Calculated properties

hybrid DFT (HSE06) gives neutral V_Sc (next to 5 Cl and 1 Ni) in Sc₇NiCl₁₂ (No. 148) (40-atom cell, from the pure elements) (remark: doubtful: it includes the strain energy of another functional's geometry) a defect formation energy of 2.09 eV.
r²SCAN+rVV10 gives neutral V_Si in Sr₃Si₂As₄ (No. 15) (Si-rich) a defect formation energy of 2.42 eV.
hybrid DFT (HSE06) gives neutral V_As (site 3 of 4) in In₇PAs₄Sb₂ (No. 160) (42-atom cell, from the pure elements) (remark: doubtful: it includes the strain energy of another functional's geometry) a defect formation energy of 2.89 eV.
DFT (r2SCAN) predicts that neutral V_In (site 1 of 2) in InGaAlP₃ (No. 6) (24-atom cell, from the pure elements) has a defect formation energy of 4.39 eV.
hybrid DFT (HSE06) gives neutral Cu_Ag (site 1 of 3) in Ag₃CuIn₈ (No. 89) (24-atom cell, from the pure elements) (remark: doubtful: it includes the strain energy of another functional's geometry) a defect formation energy of -0.04 eV.
PET-OMat-S (machine-learned potential) predicts that neutral v_C (next to 1 Nb and 5 Ta) in Ta₃NbV₂C₆ (No. 99) (48-atom cell, from the pure elements) has a defect formation energy of 0.18 eV.
HSE06+D3 predicts that neutral V_Se in HfOsWSe₆ (No. 1) (Se-rich) has a defect formation energy of 3.21 eV.
PET-OMat-S (machine-learned potential) predicts that neutral Liᵢ in MgSn₂HgTe₄ (No. 10) (32-atom cell, from the pure elements) has a defect formation energy of -0.90 eV.
hybrid DFT (HSE06) gives neutral Ge_Si (next to 5 Si and 5 W) in W₃GeSi₅ (No. 42) (27-atom cell, from the pure elements) (remark: doubtful: it includes the strain energy of another functional's geometry) a defect formation energy of 0.71 eV.
DFT (r2SCAN) predicts that neutral V_Ga in BaLaGaO₄ (No. 19) (Ga-rich) has a defect formation energy of 7.78 eV.
DFT (r2SCAN) gives neutral V_Zn in antiperovskite Co₃ZnC (Zn-rich) a defect formation energy of 2.21 eV.
SevenNet-l3i5 (machine-learned potential) gives neutral V_Mg in MgCuSi (No. 157) (27-atom cell, from the pure elements) a defect formation energy of 1.42 eV.